Computed values

Crystal	Symmetry	Theory	Remark	Net moment [μB per atom]
LaMnO3	C2/m	DFT-r2SCAN	not the ground state	0.00
Li7Ag32AuF40	P4	DFT-r2SCAN	the magnetic order is undecided	0.01
HoNiGe	Pnma	DFT-r2SCAN	4f moments left out	0.00
Ni3InIO8	R-3m	r2SCAN+U	-	0.00
Cu2MnGa	Fm-3m	DFT-PBEsol	-	0.88
TiMoS3Te	P3m1	DFT (LDA)	-	0.00
half-Heusler LuPtSb	-	r2SCAN+rVV10	-	0.00
Mo3Ge2Si4	Immm	DFT-r2SCAN	-	0.00
Ba2GdNbO6	I4/m	DFT-r2SCAN	the magnetic order is undecided	0.70
Ge2ClF3	P2_13	DFT-r2SCAN	-	0.00
CeFe2Cl8	C2/m	r2SCAN+U+rVV10	-	0.00
ordered Hf0.5Zr1.5Se3	C2/m	DFT-r2SCAN	-	0.00